Calculated properties

| Formula | Space group | System | Theory | Hole drift mobility along the source–drain axis [cm²/Vs] |
|---|---|---|---|---|
| Ge3Si | P-4m2 | carriers: holes, level: full, length: 16, thickness: 5, oxide: 1, gates: 2, supply: 0.7, off: -8 | PBEsol, with HSE06's band energies | 1860 |